Compound, Space group, Functional, Remark, Net magnetic moment [μB per formula unit]
Ni₂K₅O₆, #12, r²SCAN, the magnetic order is undecided, 3.00
KAg2MnCl6, P1, r²SCAN+U+rVV10, -, 4.0
BeMgSi₂N₄, #82, r²SCAN, -, 0.00
CoAuCu, P3m1, r²SCAN, -, 0.00
manganese bismuth telluride, #166, r²SCAN+rVV10, -, 0.00
RhNiY₆, #26, r²SCAN, -, 1.06
1T-niobium diselenide, -, r²SCAN+rVV10, -, 0.00
Th2RuRhGe2, Imm2, r²SCAN, -, 0.00
NiPdCo₆, #156, r²SCAN+rVV10, another spin order may be lower, 11.98
Cu₃SrO₄, #123, r²SCAN, other calculations of this phase find no net moment, 1.24
RhRuRe, #63, r²SCAN, -, 0.00
Cu₂Ce₂Mg, #127, HSE, other calculations of this phase find no net moment, 2.38
Ni5PtAl2, I4/mmm, GGA-PBEsol, another spin order may be lower, 1.38
Ti₂MnNiN₄, #25, r²SCAN, -, 0.00
FeRuBi₂O₆, #146, GGA-PBE, another spin order may be lower, 3.88
Pb₆V₂Nb, #21, GGA-PBEsol, another spin order may be lower, 3.06